Calculated properties

DFT-r2SCAN predicts that triclinic Cu-In compound Cu7In3 [P-1] has a shear modulus μ of 49.1 GPa, a modulus of elasticity of 129 GPa, a Poisson's coefficient ν of 0.32, a mass per unit volume of 9.10 g/cc, a bulk modulus under hydrostatic loading of 118 GPa and a universal anisotropy index (5G_V/GR + KV/KR − 6) of 0.21.
r2SCAN+U gives monoclinic scandium vanadium oxide (ScV2O6) [Cm] a shear modulus μ of 36 GPa and a modulus of elasticity of 100 GPa.
DFT-r2SCAN predicts that La2Ge2Si [C2/m] has a shear modulus μ of 36.0 GPa, a modulus of elasticity of 92.1 GPa, a Poisson's coefficient ν of 0.28, a mass per unit volume of 6.06 g/cc, a bulk modulus under hydrostatic loading of 69.2 GPa and a universal anisotropy index (5G_V/GR + KV/KR − 6) of 0.80.
DFT-r2SCAN predicts that TiMnRhSi [F-43m] has a shear modulus μ of 133 GPa, a modulus of elasticity of 337 GPa, a Poisson's coefficient ν of 0.27, a mass per unit volume of 7.73 g/cc, a bulk modulus under hydrostatic loading of 240 GPa and a universal anisotropy index (5G_V/GR + KV/KR − 6) of 0.02.
DFT-r2SCAN gives tetragonal La-Rh-Pd-Al compound LaRhPdAl2 [P4/nmm] a shear modulus μ of 36.3 GPa, a modulus of elasticity of 98.2 GPa, a Poisson's coefficient ν of 0.35, a mass per unit volume of 6.94 g/cc, a bulk modulus under hydrostatic loading of 111 GPa and a universal anisotropy index (5G_V/GR + KV/KR − 6) of 0.02.
r2SCAN+rVV10 predicts that tetragonal Ni-Rh-In compound NiRhIn2 [P4/mmm] has a shear modulus μ of 46 GPa and a modulus of elasticity of 127 GPa.
DFT-r2SCAN predicts that hexagonal Th-Mn-Ga compound ThMn3Ga2 [P6/mmm] has a shear modulus μ of 58 GPa and a modulus of elasticity of 141 GPa.
DFT-r2SCAN gives orthorhombic Sc4AsS2 [Cmcm] a shear modulus μ of 50 GPa and a modulus of elasticity of 129 GPa.
DFT-r2SCAN predicts that tetragonal Zr-Rh-Ga compound Zr4RhGa [I422] has a shear modulus μ of 38 GPa and a modulus of elasticity of 104 GPa.
DFT-r2SCAN predicts that Sr2BiIrO6 [R-3] has a shear modulus μ of 39.3 GPa, a modulus of elasticity of 107 GPa, a Poisson's coefficient ν of 0.37, a mass per unit volume of 7.81 g/cc, a bulk modulus under hydrostatic loading of 131 GPa and a universal anisotropy index (5G_V/GR + KV/KR − 6) of 1.4.
r2SCAN+rVV10 predicts that monoclinic barium strontium antimonide (Ba5SrSb4) [C2/m] has a shear modulus μ of 12.5 GPa, a modulus of elasticity of 32.6 GPa, a Poisson's coefficient ν of 0.30, a mass per unit volume of 4.84 g/cc, a bulk modulus under hydrostatic loading of 26.6 GPa and a universal anisotropy index (5G_V/GR + KV/KR − 6) of 0.85.
DFT-r2SCAN gives cubic Sc-Zn-In compound Sc4ZnIn3 [Im-3m] a shear modulus μ of 33 GPa and a modulus of elasticity of 87 GPa.
DFT-r2SCAN predicts that rhombohedral rubidium niobate [R-3c] has a shear modulus μ of 34 GPa and a modulus of elasticity of 89 GPa.
r2SCAN+rVV10 predicts that cubic Nd-Au-Bi compound Nd3Au3Bi4 [I-43d] has a shear modulus μ of 40.0 GPa, a modulus of elasticity of 102 GPa, a Poisson's coefficient ν of 0.28, a mass per unit volume of 11.6 g/cc, a bulk modulus under hydrostatic loading of 78.5 GPa and a universal anisotropy index (5G_V/GR + KV/KR − 6) of 0.03.
r2SCAN+rVV10 gives RbCuSe4 [P212121] a shear modulus μ of 13.7 GPa, a modulus of elasticity of 33.8 GPa, a Poisson's coefficient ν of 0.23, a mass per unit volume of 4.85 g/cc, a bulk modulus under hydrostatic loading of 19.8 GPa and a universal anisotropy index (5G_V/GR + KV/KR − 6) of 1.1.
DFT-r2SCAN gives orthorhombic Y-Zr-Rh compound YZrRh2 [Amm2] a shear modulus μ of 31 GPa and a modulus of elasticity of 86 GPa.
r2SCAN+U+rVV10 gives tetragonal vanadyl molybdate [P4/n] a shear modulus μ of 36.6 GPa, a modulus of elasticity of 83.0 GPa, a Poisson's coefficient ν of 0.13, a mass per unit volume of 4.25 g/cc, a bulk modulus under hydrostatic loading of 33.3 GPa and a universal anisotropy index (5G_V/GR + KV/KR − 6) of 2.2.
DFT-r2SCAN gives hexagonal Cu-Au-In compound Cu6AuIn [P-6m2] a shear modulus μ of 38.7 GPa, a modulus of elasticity of 107 GPa, a Poisson's coefficient ν of 0.38, a mass per unit volume of 10.7 g/cc, a bulk modulus under hydrostatic loading of 142 GPa and a universal anisotropy index (5G_V/GR + KV/KR − 6) of 0.38.
DFT-r2SCAN gives Ti4AuSiN2 [P-6m2] a shear modulus μ of 94.2 GPa, a modulus of elasticity of 243 GPa, a Poisson's coefficient ν of 0.29, a mass per unit volume of 7.21 g/cc, a bulk modulus under hydrostatic loading of 191 GPa and a universal anisotropy index (5G_V/GR + KV/KR − 6) of 0.06.
DFT-r2SCAN gives tetragonal titanium copper hydride (Ti2CuH2) [I4/mmm] a shear modulus μ of 33.1 GPa, a modulus of elasticity of 92.2 GPa, a Poisson's coefficient ν of 0.39, a mass per unit volume of 5.36 g/cc, a bulk modulus under hydrostatic loading of 144 GPa and a universal anisotropy index (5G_V/GR + KV/KR − 6) of 4.2.
r2SCAN+rVV10 gives orthorhombic scandium bismuth antimonide (Sc5BiSb4) [Immm] a shear modulus μ of 40.9 GPa, a modulus of elasticity of 103 GPa, a Poisson's coefficient ν of 0.26, a mass per unit volume of 6.00 g/cc, a bulk modulus under hydrostatic loading of 71.1 GPa and a universal anisotropy index (5G_V/GR + KV/KR − 6) of 1.0.
DFT-r2SCAN gives K2LaTa5O15 [P4/mbm] a shear modulus μ of 106 GPa, a modulus of elasticity of 267 GPa, a Poisson's coefficient ν of 0.26, a mass per unit volume of 7.26 g/cc, a bulk modulus under hydrostatic loading of 181 GPa and a universal anisotropy index (5G_V/GR + KV/KR − 6) of 0.41.
DFT-r2SCAN predicts that orthorhombic W10Ge10Si9 [Amm2] has a shear modulus μ of 144 GPa and a modulus of elasticity of 349 GPa.
r2SCAN+rVV10 gives triclinic CsPaH2Cl8 [P-1] a shear modulus μ of 6.5 GPa, a modulus of elasticity of 16.5 GPa, a Poisson's coefficient ν of 0.26, a mass per unit volume of 3.36 g/cc, a bulk modulus under hydrostatic loading of 11.5 GPa and a universal anisotropy index (5G_V/GR + KV/KR − 6) of 1.2.